First-principles data

Crystal, Symmetry, Method, Unscreened Drude plasma frequency ħω_p [eV], Smallest principal value of unscreened ħω_p [eV], Lowest-energy plasmon [eV], Solar absorptance at zero transmittance [%], Daylight transmittance of a 10 nm film [%], Hyperbolic bandwidth [eV]
monoclinic nickel cobalt selenide NiCo3Se8, #12, r2SCAN+rVV10, 3.81, 2.85, 21.36, 45, 27, 0.00